DFT results

Y2 Zn1 (P4/mmm) by DFT (LDA) -> cell volume (Z = 2) 142.9 Å³
TiMo2In (P4/nmm) by DFT-r2SCAN -> cell volume (8 atoms) 142.8 Å³, volume per atom 17.85 Å³